DFT results

crystal & space group & case & method & surface ionization energy [eV] \\
\hline
cubic potassium hexabromoplatinate(IV) & Fm$\bar{3}$m & (110) slab, top layer 2 Br, then K$_{2}$PtBr$_{2}$, from the bulk band edges & HSE06 & 7.3 \\